EuNiPb₃ in I4mm, no. 107 by DFT (PBEsol) → unit cell volume 257.8 Å³, number of formula units Z 2
AgFeO₂ in C2/c, no. 15 by CHGNet 0.3.0 (machine-learned potential) (remark: doubtful: it relaxed to a cell whose proportions differ from the given one's by over 8%) → cell volume V 203.7 Å³, number of atoms in the cell 16, volume per atom 12.73 Å³
LaSnTe in I4/mmm by r2SCAN+rVV10 → cell volume V (12 atoms) 377.2 Å³
ZrPtS3Te in P3m1 by r2SCAN+D3(BJ) → unit cell volume 137.2 Å³, number of formula units Z 1